Zn2SeTe (R3m)
functional: DFT-PBEsol
volume of the conventional unit cell (hexagonal axes): 301.0 Å³
number of formula units Z: 3

CuO₆ScSr₂ (Fm3̄m)
functional: DFT-PBEsol
volume of the conventional unit cell (Z = 4): 477.8 Å³

BeNa₂Se₂ (Ibam)
functional: r2SCAN+rVV10
volume of the conventional unit cell (20 atoms): 413.0 Å³

Ag₃PTe₄ (Pmn2₁)
functional: r2SCAN+rVV10
volume of the conventional unit cell (Z = 2): 475.2 Å³

DyFe5B2 (Immm)
functional: DFT-r2SCAN
volume of the conventional unit cell (16 atoms): 187.5 Å³

Bi₂Ni₂S₃Se₃ (R3)
functional: optB88-vdW
volume of the conventional unit cell (hexagonal axes): 695.1 Å³
number of formula units Z: 3

Ag2PbCdTe3S (Cm)
functional: r2SCAN+rVV10
volume of the conventional unit cell: 504.0 Å³
number of atoms in the cell: 16

Cu₂InO₄ (I4₁/a)
functional: DFT-PBEsol
remark: doubtful
volume of the conventional unit cell: 287.3 Å³
number of atoms in the cell: 28

Br₂InK (Cmcm)
functional: optB86b-vdW
volume of the conventional unit cell (Z = 4): 539.2 Å³
volume per atom: 33.70 Å³

Ag₆AlBi (Pmm2)
functional: DFT-PBE
volume of the conventional unit cell (8 atoms): 154.3 Å³

CGa₆Zr₁₀ (P3̄1m)
functional: DFT-r2SCAN
volume of the conventional unit cell (17 atoms): 326.9 Å³
volume per atom: 19.23 Å³

Cu2InAlS4 (I-4)
functional: DFT (LDA)
volume of the conventional unit cell: 302.2 Å³
number of formula units Z: 2

RhScTe (F4̄3m)
functional: DFT-HSE06
volume of the conventional unit cell: 244.7 Å³
number of atoms in the cell: 12

ZnTe (F-43m)
functional: DFT (LDA)
volume of the conventional unit cell: 215.7 Å³
number of formula units Z: 4

AsCs₅I₃K (P2₁)
functional: DFT-r2SCAN
volume of the conventional unit cell (Z = 2): 1029 Å³
volume per atom: 51.47 Å³

scheelite-type sodium bismuth tungstate (I4̄)
functional: DFT-r2SCAN
volume of the conventional unit cell: 317.5 Å³
number of atoms in the cell: 24
volume per atom: 13.23 Å³

MnPbTi (P6₃/mmc)
functional: DFT-r2SCAN
remark: doubtful
volume of the conventional unit cell (6 atoms): 113.3 Å³
volume per atom: 18.88 Å³

Al₃HfTa₂Ti (P6̄m2)
functional: DFT-r2SCAN
volume of the conventional unit cell (Z = 1): 120.2 Å³
volume per atom: 17.17 Å³

ClGeH₂I (Pna2₁)
functional: r2SCAN+D3(BJ)
volume of the conventional unit cell (40 atoms): 957.2 Å³
volume per atom: 23.93 Å³

alpha-cesium antimony chloride (P3̄m1)
functional: r2SCAN+rVV10
volume of the conventional unit cell: 449.4 Å³
number of formula units Z: 1

CMoV (I4̄m2)
functional: DFT-PBEsol
volume of the conventional unit cell (Z = 4): 139.4 Å³

Au₂Bi₄SmY (P4mm)
functional: DFT-PBEsol
volume of the conventional unit cell (8 atoms): 205.0 Å³

LaO₆RuSr₂ (R3̄)
functional: DFT-r2SCAN
remark: not the ground state
volume of the conventional unit cell (hexagonal axes): 443.4 Å³
number of atoms in the cell: 30

Al₇O₄₄Te₁₆Tl (P1)
functional: DFT-r2SCAN
volume of the conventional unit cell (Z = 1): 1008 Å³

W5Si3-type pentavanadium trisilicide
functional: DFT-PBE
volume of the conventional unit cell: 417.6 Å³
number of formula units Z: 4

GaZr₅ (Cmmm)
functional: SOGGA11
volume of the conventional unit cell (12 atoms): 262.7 Å³

HfO₄Sn (Cmmm)
functional: DFT-r2SCAN
volume of the conventional unit cell (12 atoms): 148.2 Å³
volume per atom: 12.35 Å³

Al5P4Sb (R3m)
functional: DFT-HSE06
volume of the conventional unit cell (hexagonal axes): 661.6 Å³
number of atoms in the cell: 30

calcium metavanadate (C2/m)
functional: r2SCAN+rVV10
volume of the conventional unit cell: 241.9 Å³
number of formula units Z: 2

MoNi₆Si₆ (P6/mmm)
functional: PET-OMat-S (machine-learned potential)
volume of the conventional unit cell (Z = 1): 154.3 Å³

S₂Se₂SnTi (Cm)
functional: r2SCAN+D3(BJ)
volume of the conventional unit cell (12 atoms): 275.7 Å³

O₄SnZr (Pmm2)
functional: DFT-HSE06
volume of the conventional unit cell (24 atoms): 298.8 Å³
volume per atom: 12.45 Å³